DFT results

rSCAN predicts that Ba2Mg2SiGe [Pmc21] has a volume of the conventional unit cell of 340.4 Å³, a number of atoms in the cell of 12 and a volume per atom of 28.37 Å³.
HSE06 gives Sr3Mn2O8 [R-3m] a volume of the unit cell (hexagonal axes, 39 atoms) of 537.2 Å³ and a volume per atom of 13.77 Å³.